[the study of a defect in HSE06 (with r2SCAN+rVV10's lattice and size correction)] vanadia (space group Pnma, no. 62), Br substituting for O: donor level below the CBM (HSE06) = 1.37 eV, deepest defect level from the nearest band edge (HSE06) = 1.37 eV
[the study of a defect in HSE06 (in r2SCAN's lattice)] scheelite strontium tungsten oxide, Bi substituting for Sr: donor level below the CBM (HSE06) = 1.19 eV, HSE06 defect acceptor level above the VBM = 5.36 eV, deepest defect level from the nearest band edge (HSE06) = 1.19 eV
[the study of a defect in HSE06 (with r2SCAN's lattice and size correction)] Zr7O11N2 (space group P1), Sn on Zr's site: donor level below the CBM (HSE06) = 2.75 eV, HSE06 defect acceptor level above the VBM = 3.72 eV, deepest defect level from the nearest band edge (HSE06) = 1.82 eV
[the study of a defect in HSE06 (with r2SCAN+rVV10's lattice and size correction)] BiSb3Te6 (space group R3m), Ti on Sb's site: donor level below the CBM (HSE06) = 0.51 eV, deepest defect level from the nearest band edge (HSE06) = 0.04 eV
[the study of a defect in HSE06 (with r2SCAN's lattice and size correction)] As3BGa2 (space group Cmc2_1, no. 36), interstitial H atom: donor level below the CBM (HSE06) = 1.07 eV, HSE06 defect acceptor level above the VBM = 0.43 eV, deepest defect level from the nearest band edge (HSE06) = 0.43 eV, formation energy of interstitial H⁺ at the valence band maximum (HSE06, relative to H2 gas) = 1.70 eV
[the study of a defect in HSE06 (with r2SCAN+rVV10's lattice and size correction)] CdMg2Se3 (space group Cc, no. 9), As substituting for Mg: donor level below the CBM (HSE06) = 0.80 eV, HSE06 defect acceptor level above the VBM = 2.54 eV, deepest defect level from the nearest band edge (HSE06) = 0.80 eV
[the study of a defect in HSE06 (with r2SCAN's lattice and size correction)] C-type scandium(III) oxide, Ta substituting for Sc: donor level below the CBM (HSE06) = 0.89 eV, HSE06 defect acceptor level above the VBM = 5.09 eV, deepest defect level from the nearest band edge (HSE06) = 1.11 eV